Computed values

Q: What does DFT-r2SCAN give for ZnGa2TiN4 (Pc)?
A: The magnetic moment is 0.00 μB per formula unit.

Task: estimate the DFT-PBEsol result for CaNiSi2O6 clinopyroxene (remark: other calculations of this phase find no net moment).
Answer: magnetic moment 2.0 μB/formula unit

Q: What does r²SCAN+rVV10 give for wurtz-kesterite Li2ZnSnSe4?
A: The total magnetic moment is 0.00 μB/formula unit.

Task: estimate the DFT-PBEsol result for ZrNb2Fe4Si (R3m).
Answer: total spin moment 0.00 μB/formula unit

Q: What does DFT-r2SCAN give for Sc2GaN3 (R3m)?
A: The magnetic moment is 0.00 μB per formula unit.

Task: estimate the r²SCAN+rVV10 result for Ho2Th (R-3m) (remark: 4f moments left out).
Answer: total magnetic moment per formula unit 0.00 Bohr magnetons

Task: estimate the DFT-r2SCAN result for SrBiSbO6 (P312).
Answer: magnetic moment 0.00 μB per formula unit

Task: estimate the DFT-r2SCAN result for LiCdRuF6 (P-31c).
Answer: total magnetic moment per formula unit 1.00 Bohr magnetons

Q: What does optB88-vdW+U give for Ba2CoUO6 (Fm-3m) (remark: other calculations of this phase find no net moment)?
A: The total spin moment is 3.00 μB/formula unit.

Task: estimate the DFT-r2SCAN result for TiNb5B6S6 (P31m).
Answer: total magnetization 0.00 μB per formula unit

Q: What does r²SCAN+rVV10 give for Rb2AgRhCl6 (P-3m1)?
A: The total magnetic moment per formula unit is 0.00 Bohr magnetons.

Task: estimate the DFT-r2SCAN result for Li2ZrS3 (C2/c).
Answer: total spin moment per formula unit 0.00 μB

Q: What does DFT-HSE06 give for Ca2BiMnO6 (P-1)?
A: The total spin moment is 0.00 μB per formula unit.

Q: What does PW91 give for cubic perovskite BiFeO3 (remark: another spin order may be lower)?
A: The total magnetic moment is 2.69 μB per formula unit.

Q: What does r²SCAN+rVV10 give for In2TeSe4 (C2/m)?
A: The magnetic moment per formula unit is 0.00 μB.

Task: estimate the rSCAN result for Co4NiCu (Cm) (remark: another spin order may be lower).
Answer: magnetic moment 7.81 μB per formula unit

Q: What does DFT (LDA) give for FeNbF6 (Fm-3m)?
A: The magnetic moment is 3.00 μB/formula unit.

Task: estimate the RPBE result for spinel CdCr2O4 (Fd-3m) (remark: in its own antiferromagnetic order).
Answer: magnetic moment 0.00 μB per formula unit

Q: What does r²SCANh give for V2SbO6 (P42/mnm)?
A: The total spin moment is 0.00 μB/formula unit.

Task: estimate the DFT-r2SCAN result for In17Al15O48 (P-1).
Answer: net moment 0.00 μB/formula unit

Q: What does WC give for FeTe (P63/mmc) (remark: other calculations of this phase find no net moment)?
A: The total magnetic moment is 2.24 μB per formula unit.

Task: estimate the DFT-r2SCAN result for FePdF6 (R-3).
Answer: total magnetic moment 4.0 μB per formula unit

Q: What does DFT-r2SCAN give for FeIr8 (I4/mmm)?
A: The total spin moment per formula unit is 1.95 μB.

Task: estimate the DFT-PBE result for YNi5Sb (Pnma).
Answer: magnetic moment 0.00 μB/formula unit